First-principles data

Pb2ScNbO6 in P4/mmm
functional: r2SCAN+rVV10
unit cell volume: 133.2 Å³
number of atoms in the cell: 10
volume per atom: 13.32 Å³

AuMoSe4 in P2/m
functional: HSE03
unit-cell volume: 140.1 Å³
number of atoms in the cell: 6
volume per atom: 23.34 Å³

AuPd2Zr2 in Cmcm
functional: DFT-r2SCAN
unit cell volume (Z = 4): 366.2 Å³
volume per atom: 18.31 Å³

BaCs2I4 in C2/m
functional: r2SCAN+rVV10
conventional cell volume (Z = 2): 707.3 Å³